Calculations on triclinic Ni6In2Sn4BiSb [P1, triclinic] with PBEsol+DMFT yield an electronic heat capacity coefficient γ of 17.71 mJ/(mol K²). Calculations on tetragonal Rh3Pt12Zn [P4/mmm, tetragonal] with DFT-r2SCAN yield an energy above hull of 12 meV/atom, a cohesive energy of 5.48 eV/atom, a states at Fermi level of 1.22 per eV per atom, an unenhanced Sommerfeld coefficient of 45.9 mJ/(mol K²), a density of 18.9 g/cm³ and a formation energy with spin-orbit coupling of -0.105 eV/atom. Calculations on tetragonal La2MoO6 [I41/acd, tetragonal] with DFT-r2SCAN yield a vibrational entropy (50 K) of 18.0 J/(mol K), a vibrational entropy (100 K) of 59.4 J/(mol K), a vibrational entropy (200 K) of 140.4 J/(mol K), a vibrational entropy (298 K) of 206.1 J/(mol K), a vibrational entropy (600 K) of 342.0 J/(mol K) and a vibrational entropy (1000 K) of 451.8 J/(mol K). With r2SCAN+U, we obtain for cubic Ba2MnTeO6 [Fm-3m, cubic] an isochoric heat capacity (50 K) of 42 J/(mol K), an isochoric heat capacity (100 K) of 102 J/(mol K), an isochoric heat capacity (200 K) of 171 J/(mol K), an isochoric heat capacity (298 K) of 204 J/(mol K), an isochoric heat capacity (600 K) of 236 J/(mol K) and an isochoric heat capacity (1000 K) of 244 J/(mol K).